First-principles data

BaCaPd8B2 (P6/mmm) | r2SCAN | interband ε2 at 3 eV: 11 | interband ε2 at 5 eV: 4.6
YCu2Sb2 (Cmcm) | r2SCAN | interband ε2 at 3 eV: 17 | interband ε2 at 5 eV: 7.8
BiSb (R-3m) | r2SCAN+rVV10 | interband ε2 at 3 eV: 10 | interband ε2 at 5 eV: 3.6
RhPtSn (P63/mmc) | r2SCAN | interband ε2 at 0.5 eV: 42 | interband ε2 at 0.75 eV: 36 | interband ε2 at 1 eV: 51 | interband ε2 at 1.25 eV: 31 | interband ε2 at 1.5 eV: 20 | interband ε2 at 2 eV: 14
NbIr5 (Cmmm) | r2SCAN | interband ε2 at 0.5 eV: 113 | interband ε2 at 0.75 eV: 89 | interband ε2 at 1 eV: 69 | interband ε2 at 1.25 eV: 50 | interband ε2 at 1.5 eV: 43 | interband ε2 at 2 eV: 40
SrPd5Sb3 (Cmcm) | r2SCAN | interband ε2 at 3 eV: 6.9 | interband ε2 at 5 eV: 6.5
LaRh2Ga2 (P4/nmm) | r2SCAN | interband ε2 at 0.5 eV: 57 | interband ε2 at 0.75 eV: 49 | interband ε2 at 1 eV: 41 | interband ε2 at 1.25 eV: 34 | interband ε2 at 1.5 eV: 24 | interband ε2 at 2 eV: 19
HfCuZn11 (C2/m) | r2SCAN | interband ε2 at 0.5 eV: 74 | interband ε2 at 0.75 eV: 56 | interband ε2 at 1 eV: 44 | interband ε2 at 1.25 eV: 30 | interband ε2 at 1.5 eV: 24 | interband ε2 at 2 eV: 24
La3Pt2P4 (C2/m) | r2SCAN | interband ε2 at 3 eV: 12 | interband ε2 at 5 eV: 7.6
TaPd5Cu2 (I4/mmm) | r2SCAN | interband ε2 at 0.5 eV: 37 | interband ε2 at 0.75 eV: 26 | interband ε2 at 1 eV: 31 | interband ε2 at 1.25 eV: 43 | interband ε2 at 1.5 eV: 45 | interband ε2 at 2 eV: 32
Ca3CuGe3 (C2/m) | r2SCAN | interband ε2 at 0.5 eV: 13 | interband ε2 at 0.75 eV: 8.2 | interband ε2 at 1 eV: 11 | interband ε2 at 1.25 eV: 10 | interband ε2 at 1.5 eV: 9.0 | interband ε2 at 2 eV: 14
La2Ir4GaSn3 (P-4m2) | r2SCAN | interband ε2 at 3 eV: 12 | interband ε2 at 5 eV: 8.5
Y6ScSe8 (Fm-3m) | r2SCAN+rVV10 | interband ε2 at 0.5 eV: 13 | interband ε2 at 0.75 eV: 9.4 | interband ε2 at 1 eV: 3.7 | interband ε2 at 1.25 eV: 1.5 | interband ε2 at 1.5 eV: 1.2 | interband ε2 at 2 eV: 1.7
ScNiIrAl (F-43m) | r2SCAN | interband ε2 at 3 eV: 11 | interband ε2 at 5 eV: 14
LaCu2GeN (Cmcm) | r2SCAN | interband ε2 at 3 eV: 9.8 | interband ε2 at 5 eV: 7.3
MgNb2Ir2 (P4/mbm) | r2SCAN | interband ε2 at 3 eV: 18 | interband ε2 at 5 eV: 15
Ti4Rh2N (Fd-3m) | r2SCAN | interband ε2 at 0.5 eV: 64 | interband ε2 at 0.75 eV: 63 | interband ε2 at 1 eV: 38 | interband ε2 at 1.25 eV: 29 | interband ε2 at 1.5 eV: 27 | interband ε2 at 2 eV: 19
Pd3Au2Sn2 (R-3m) | r2SCAN | interband ε2 at 3 eV: 8.3 | interband ε2 at 5 eV: 8.0
BaRh2In9 (P6/mmm) | r2SCAN | interband ε2 at 3 eV: 13 | interband ε2 at 5 eV: 6.3
Sr2PdAgAl4 (Amm2) | r2SCAN | interband ε2 at 3 eV: 11 | interband ε2 at 5 eV: 4.1
ScFe2Al10 (Cmcm) | r2SCAN | interband ε2 at 0.5 eV: 36 | interband ε2 at 0.75 eV: 37 | interband ε2 at 1 eV: 38 | interband ε2 at 1.25 eV: 36 | interband ε2 at 1.5 eV: 42 | interband ε2 at 2 eV: 29
NiPdCuSn (F-43m) | r2SCAN | interband ε2 at 3 eV: 7.1 | interband ε2 at 5 eV: 8.9
Pt2AgGa2 (P4/mbm) | r2SCAN | interband ε2 at 3 eV: 13 | interband ε2 at 5 eV: 6.9
RbYCuSe3 (P21/m) | r2SCAN+rVV10 | interband ε2 at 3 eV: 2.0 | interband ε2 at 5 eV: 3.7
Ho2Ni3B6 (Cmmm) | r2SCAN | interband ε2 at 0.5 eV: 49 | interband ε2 at 0.75 eV: 36 | interband ε2 at 1 eV: 35 | interband ε2 at 1.25 eV: 35 | interband ε2 at 1.5 eV: 30 | interband ε2 at 2 eV: 17
HfNb2Pd (P4mm) | r2SCAN | interband ε2 at 0.5 eV: 68 | interband ε2 at 0.75 eV: 79 | interband ε2 at 1 eV: 58 | interband ε2 at 1.25 eV: 40 | interband ε2 at 1.5 eV: 36 | interband ε2 at 2 eV: 28
ScCu5 (P6/mmm) | r2SCAN | interband ε2 at 0.5 eV: 92 | interband ε2 at 0.75 eV: 64 | interband ε2 at 1 eV: 29 | interband ε2 at 1.25 eV: 17 | interband ε2 at 1.5 eV: 12 | interband ε2 at 2 eV: 13
Ba4Pt2Cl (R-3m) | r2SCAN+rVV10 | interband ε2 at 0.5 eV: 14 | interband ε2 at 0.75 eV: 16 | interband ε2 at 1 eV: 15 | interband ε2 at 1.25 eV: 19 | interband ε2 at 1.5 eV: 11 | interband ε2 at 2 eV: 3.3
Y5Pt2Ge5 (C2/m) | r2SCAN | interband ε2 at 0.5 eV: 45 | interband ε2 at 0.75 eV: 42 | interband ε2 at 1 eV: 31 | interband ε2 at 1.25 eV: 25 | interband ε2 at 1.5 eV: 23 | interband ε2 at 2 eV: 16
Rh4Pb5 (Fmmm) | r2SCAN | interband ε2 at 0.5 eV: 72 | interband ε2 at 0.75 eV: 50 | interband ε2 at 1 eV: 38 | interband ε2 at 1.25 eV: 41 | interband ε2 at 1.5 eV: 36 | interband ε2 at 2 eV: 21
Mg5Ag2Ga5 (C2/m) | r2SCAN | interband ε2 at 3 eV: 11 | interband ε2 at 5 eV: 2.3
La2RuIr3As4 (P-4m2) | r2SCAN | interband ε2 at 0.5 eV: 41 | interband ε2 at 0.75 eV: 24 | interband ε2 at 1 eV: 22 | interband ε2 at 1.25 eV: 21 | interband ε2 at 1.5 eV: 20 | interband ε2 at 2 eV: 16